Computed values

Within r²SCAN+rVV10, CrBe2F6 in C2/c, no. 15 is found to have a net magnetisation of 0.00 μB per formula unit.
TlZr2O in P-3m1, no. 164 was studied in r2SCAN meta-GGA, where its total magnetization per formula unit equals 0.00 μ_B.
Au2Pt3Nb3 in P4_2/n, no. 86 was studied in r2SCAN meta-GGA, where its magnetic moment equals 0.00 μB/formula unit.
SnGa2GeO7 in P-1, no. 2 was studied in HSE06 hybrid DFT, where its magnetic moment per formula unit equals 0.00 μB.
Within r2SCAN meta-GGA, NiLa3 in Cmcm, no. 63 (remark: the magnetic order is undecided) is found to have a net moment per formula unit of 0.39 μB.
NiAgC4N4 in Cmcm was studied in PBEsol+SOC (remark: other calculations of this phase find no net moment), where its net moment per formula unit equals 1.00 μB.
MnCdMgF6 in P-31c, no. 163 was studied in r²SCAN+U, where its total magnetic moment equals 0.00 μB/formula unit.
Within r2SCAN meta-GGA, Mg2CaSb2 in P-3m1, no. 164 is found to have a magnetic moment of 0.00 μB per formula unit.
Within r²SCAN+rVV10, Ba2Ge2BN in Ama2 is found to have a net magnetic moment of 0.00 μB per formula unit.
Pt6LaB2 in R-3m, no. 166 was studied in r2SCAN meta-GGA, where its magnetic moment equals 0.00 μB per formula unit.
RhCdF6 in P-31c, no. 163 was studied in DFT (PBEsol) (remark: another spin order may be lower), where its magnetic moment per formula unit equals 1.00 μB.
Al5Fe6Mn in Cmmm, no. 65 was studied in r2SCAN meta-GGA (remark: other calculations of this phase find no net moment), where its net magnetic moment equals 11.90 μB per formula unit.
FePdNi in P-6m2 was studied in HSE06 hybrid DFT (remark: another spin order may be lower), where its net moment per formula unit equals 4.57 μB.
Within LAK, LiSnP in P63mc is found to have a total magnetic moment of 0.00 μB per formula unit.
NiClI in R3m, no. 160 was studied in DFT-LDA (remark: other calculations of this phase find no net moment), where its total magnetic moment equals 1.81 μB per formula unit.
Within DFT (PBEsol), Pt9Fe2Mn in P4/mmm, no. 123 is found to have a total spin moment per formula unit of 12.79 μB.